Calculated properties

ZnSb4O9 (P2/c) by r2SCAN, at 300 K with vibrations => equilibrium volume at 300 K (r2SCAN + phonons) 13.35 Å^3/atom
Ca₂Ge₃O₈ (C2/m, #12) by r2SCAN, at 300 K with vibrations => equilibrium volume at 300 K (r2SCAN + phonons) 11.78 Å^3/atom